DFT results

orthorhombic Au4Pt3 (space group Imm2)
functional: PET-OMat-S (machine-learned potential)
unit-cell volume: 236.0 Å³
number of formula units Z: 2